First-principles data

BaGa₂H₂ (space group #164) | r2SCAN meta-GGA | cell volume V (5 atoms) 87.52 Å³ | volume per atom 17.50 Å³
Cs₂AgGeBr₄Cl₂ (space group #164) | r2SCAN+rVV10 | cell volume V 929.4 Å³ | number of formula units Z 3
3R-tantalum(IV) sulfide (space group #160) | DFT-LDA | cell volume V (hexagonal axes, Z = 3) 163.2 Å³
Mg₂ZnS₃ (space group #36) | r2SCAN+rVV10 | cell volume V 514.6 Å³ | number of formula units Z 4
PtSSe (space group #164) | HSE06+D3(BJ) (remark: doubtful: it relaxed to a cell whose proportions differ from the given one's by over 8%) | cell volume V 108.2 Å³ | number of atoms in the cell 6
TaNb₅C₂N₄ (space group #12) | r2SCAN meta-GGA | cell volume V 262.4 Å³ | number of formula units Z 2 | volume per atom 10.93 Å³
Y₃PdZn₂ (space group #123) | r2SCAN meta-GGA | cell volume V (6 atoms) 133.0 Å³ | volume per atom 22.16 Å³
HfMnCoSn (space group F-43m) | DFT-LDA | cell volume V 226.9 Å³ | number of formula units Z 4